Simulation summary

Compound	Space group	Functional	Result
Be	P63/mmc	r2SCAN	unit cell volume (2 atoms) 16.02 Å³; volume per atom 8.009 Å³
Ag2CuSiTe4	I-42m	r2SCAN	unit cell volume 458.7 Å³; number of atoms in the cell 16